First-principles data

LiBiCl4 in C2/m, monoclinic; optB88-vdW; unit cell volume (12 atoms) 300.3 Å³